Simulation summary

| crystal | method | energy relative to the Pbcn structure [meV/atom] |
|---|---|---|
| cassiterite (SnO2) | HSE | -19.22 |